Calculated properties

| Crystal | Symmetry | System | Theory | Remark | Result |
|---|---|---|---|---|---|
| Ti4Ta4SiGe3 | Amm2 | (100) biaxial strain, ε = +1.2% | HSE03 | - | DOS near E_F (about ±0.4 eV) 0.475 states/eV per atom; energy relative to the unstrained structure 5.915 meV/atom; mean biaxial stress (tension positive) 4.590 GPa |
| Ba3CaSn2O9 | P-3m1 | - | r²SCAN | - | volume per atom 15.2 Å³ per atom |
| cubic Co2MnSi(110)/cubic CrN(100) | - | - | r²SCAN+rVV10 | - | shortest interfacial contact distance 2.01 Å; interface dipole barrier 0.96 eV |
| Rb3AcNp2S6 | C2/m | - | r²SCAN+rVV10 | - | E_above_hull 5 meV/atom; energy of cohesion 4.89 eV atom⁻¹; mass density 5.32 g cm⁻³; ΔE_f with SOC -1.940 eV atom⁻¹ |
| Li2CrF6 | P21/c | - | r²SCAN+U | - | √⟨u_a²⟩ of Li at 298 K 0.134 Å; square root of the b-axis mean-square displacement of Li at 298 K 0.133 Å; rms vibrational amplitude of lithium in the c direction at 298 K 0.116 Å; √⟨u_a²⟩ of Cr at 298 K 0.080 Å; square root of the b-axis mean-square displacement of Cr at 298 K 0.080 Å; rms vibrational amplitude of chromium in the c direction at 298 K 0.077 Å |
| Ni7IrTa4Te8 | Cm | - | r²SCAN | - | calculated E_g 0.00 eV |
| K5NpO4(O2)2 | I-4 | - | r²SCAN shifted to the HSE06 gap | - | index of refraction at 589 nm for light polarized perpendicular to the c-axis 1.90; refractive index for 589 nm light polarised parallel to the c-axis 2.19 |
| PrCu2Sn2 | P4/nmm | - | r²SCAN | - | E_f -0.48 eV atom⁻¹ |
| Cu2InGaSe4 | I-42m | electrons | r²SCAN + SOC | The undoped crystal's own electrons and holes change the coefficient by 10 μV/K or more up to 10¹⁸ per cm³ at 600 K and up to 10¹⁹ at 900 K, and the second set's often at heavier doping and lower temperature too. Those values hang on the gap, and on giving electrons and holes the same relaxation time. r2SCAN usually makes a gap too narrow. HSE06 gives these bands a gap of 0.78 eV | peak τ-scaled power factor σS²/τ at 300 K under the constraint abs(S) ≥ 100 μV K⁻¹ 0.63 ×10¹⁰ W/(m K² s); peak τ-scaled power factor σS²/τ at 600 K under the constraint abs(S) ≥ 100 μV K⁻¹ 2.3 ×10¹⁰ W/(m K² s) |
| Ta2TiMoSi4 | Pmm2 | +0.5% uniaxial strain along [010] | HSE06 | - | DOS near E_F (about ±0.2 eV) 0.298 states/eV per atom; energy relative to the unstrained structure 0.316 meV/atom; uniaxial stress (tension positive) 1.281 GPa |
| Pr3Sn (111) | Pm-3m | - | r²SCAN | on (111), next to Pr | DFT-r2SCAN reaction barrier for NH3 dissociation from the adsorbed molecular precursor 0.85 eV; r2SCAN activation energy for NH3 dissociation from the gas phase 0.09 eV; E_ads(dissociated NH3, adjacent fragments, r2SCAN) -1.73 eV; NH3 dissociation TS energy (r2SCAN) 0.088 eV |
| Zr4InBiN2 | P-6m2 | - | r²SCAN | - | average QTAIM atomic volume of Zr 14.8 Å3; average QTAIM atomic volume of In 28.7 Å3; average QTAIM atomic volume of Bi 28.8 Å3; average QTAIM atomic volume of N 13.0 Å3 |